Simulation summary

* T2-MgAl2C2 (P-3m1): HSE06, on r2SCAN's cells HSE06 gap's change for 1% of stretch in the plane -37 meV